Calculated properties

crystal; symmetry; system; functional; remark; result
Pt2AgIn; Cmmm; -; r²SCAN; -; "ε_2^inter(3 eV) 12; ε_2^inter(5 eV) 6.5"
Ti4Ru5Ge; P4/mmm; -; r²SCAN; -; "L* (CIELAB colour) 81; CIELAB a* (+ red, − green) 1; CIE 1976 b* coordinate -3; colour coordinate C* (CIELAB) 3"
orthorhombic antiperovskite Sr3SiO(010) with a triclinic HZO(001) [baddeleyite (001)] overlayer; -; -; r²SCAN+rVV10 with HSE06 band edges; -; "valence band offset E_v(HfZrO4) − E_v(Sr3SiO) -4.67 eV; conduction band offset E_c(HfZrO4) − E_c(Sr3SiO) 0.01 eV"
Ca2LaZn6; P6/mmm; -; r²SCAN; -; "shortest Zn–Zn bond length 2.51 Å; distance between the nearest calcium and zinc atoms 3.21 Å; distance between the nearest lanthanum and zinc atoms 3.24 Å"
Rb2LiVO4; Cmc21; -; r²SCAN; -; "distance between the nearest vanadium and oxygen atoms 1.71 Å; distance between the nearest lithium and oxygen atoms 1.88 Å; distance between the nearest rubidium and oxygen atoms 2.86 Å"
trirutile Li2TiF6; -; electrons in the conduction band; HSE06 + SOC; The electrons are so heavy that they may hop rather than move in bands, which the calculation assumes; "thermoelectric power (TEP) at 900 K with doping of 1e+18 per cubic centimetre -946 uV/K; thermoelectric power (TEP) at 900 K with doping of 1e+19 per cubic centimetre -748 uV/K; thermoelectric power (TEP) at 900 K with doping of 1e+20 per cubic centimetre -549 uV/K; thermoelectric power (TEP) at 900 K with doping of 1e+21 per cubic centimetre -350 uV/K"
MoCr7; I4/mmm; under biaxial strain of +2% in the (001) plane; HSE; -; lowest zone-center optical phonon frequency (negative if imaginary) -46.44 cm^-1
CaIrF6; Fm-3m; -; r²SCAN shifted to the HSE06 gap; -; "absorption coefficient at 589 nm from direct transitions 0.15 per μm; ideal solar cell efficiency η (thickness L = 0.5 μm, direct absorption) 2.4 %"
Ta2PdS6; C2/m; (20-1) surface, S-terminated, with 2 S beneath; r²SCAN+rVV10; -; "cleavage energy per unit area 24.1 meV/Å²; mean in-plane tensile surface stress 0.2 N/m"
HgIn2Te2Se2; P1; -; r²SCAN+rVV10 shifted to the HSE06 gap; -; "calculated absorption edge offset above E_g 0.11 eV; absorption threshold for vertical transitions at α = 10 μm⁻¹ 2.32 eV; absorption coefficient at 589 nm from direct transitions 6.1 per μm; ideal solar cell efficiency η (thickness L = 0.5 μm, direct absorption) 29.8 %"
Ra2NiPoO6; R-3m; -; r²SCAN+U; -; magnetization M 0.0 μB/atom
D022 VNi3; -; -; PBE+D3; -; "spin magnetic moment of V 0.00 μB; spin magnetic moment of Ni 0.00 μB"
La5O2NS4; C2/m; -; r²SCAN; -; specific heat at constant volume at 298 K 0.311 J/(g K)
Ba2RhTaO6; P63/mmc; -; r²SCAN; -; "zz component of the Rh electric-field-gradient tensor in its principal axis system 1.60 ×10²¹ V/m²; EFG asymmetry parameter η at the Rh site 0.00; zz component of the Ta electric-field-gradient tensor in its principal axis system 4.27 ×10²¹ V/m²; EFG asymmetry parameter η at the Ta site 0.00; magnitude of the Ta quadrupole coupling constant 327 MHz; highest pure quadrupole resonance frequency of tantalum 70.1 MHz"
Mo3Co2Ni; P-6m2; lattice parameters set to Mo3Ru2Ni values; WC; -; "average DOS within approximately ±0.2 eV of the Fermi level 1.127 states/eV per atom; spin polarization near the Fermi level -10.08 %; largest on-site spin moment 0.717 μB"
Zr3InC; C2/m; -; GGA-PBEsol; -; average DOS within approximately ±0.4 eV of the Fermi level 0.555 states/eV per atom